First-principles data

compound & symmetry & functional & result \\
\hline
Br$_{5}$HfIRu & Cm, monoclinic & r²SCAN+D3(BJ) & volume of the unit cell (16 atoms) 484.6 Å³ \\
CaV2O4 & C2221 & r²SCAN+U & cell volume V 296.0 Å³; number of atoms in the cell 28 \\
Au$_{2}$NiZn & P4/mmm, tetragonal & AM05 & conventional cell volume (4 atoms) 57.30 Å³ \\
Al$_{3}$As$_{5}$B$_{2}$ & R3m, rhombohedral & PET-OMat-S (machine-learned potential) & volume of the conventional unit cell (hexagonal axes, Z = 3) 589.6 Å³ \\